Computed values

crystal, space group, method, remark, result
NdO6RbTa2, P1, r2SCAN, -, unit-cell volume 1190 Å³; number of atoms in the cell 80; volume per atom 14.87 Å³
L10 PdZn, P4/mmm, PET-MAD-S 1.6 (machine-learned potential), -, cell volume 27.89 Å³; number of atoms in the cell 2
NbFeGe, Pnma, r2SCAN, -, unit-cell volume (Z = 4) 177.0 Å³; volume per atom 14.75 Å³
CoTa7, Pm-3, r2SCAN, -, cell volume (Z = 1) 138.6 Å³; volume per atom 17.33 Å³
PdSnTi6, R-3, r²SCAN+D3(BJ), -, "unit cell volume (hexagonal axes, Z = 3) 396.8 Å³"
Al2O5SrZn, C2, PBEsol, -, unit-cell volume 217.4 Å³; number of formula units Z 2
Cr2Te3, P-31c, PBEsol, -, unit cell volume (20 atoms) 473.2 Å³
NdIrInAlGa3, Fmmm, PBEsol, not the ground state, cell volume 1066 Å³; number of formula units Z 8
C7H8N4Te, P21, rVV10, -, volume of the conventional unit cell (40 atoms) 437.7 Å³
PRe2, Pnma, r2SCAN, -, unit cell volume (Z = 4) 163.7 Å³; volume per atom 13.64 Å³
O6Si2Zr, C222, SevenNet-0 (machine-learned potential), -, volume of the conventional unit cell 318.1 Å³; number of atoms in the cell 18
ZrTiSi2N4O2, P1, PBE, -, unit cell volume 147.2 Å³; number of formula units Z 1